* TlTaP2O8 [C2/m]: r²SCAN cell volume V 378.2 Å³, number of atoms in the cell 24
* CaBeC2O6 [P-421m]: r²SCAN cell volume V (Z = 2) 265.2 Å³